DFT results

* ordered Rb0.75Li0.25Si (Pnma, No. 62): r2SCAN meta-GGA formation energy -0.17 eV/atom
* TiRh5As (P4/mmm, No. 123): r2SCAN meta-GGA closest Rh–As contact distance 2.46 Å, minimum Rh–Rh interatomic distance 2.70 Å, closest Ti–Rh contact distance 2.70 Å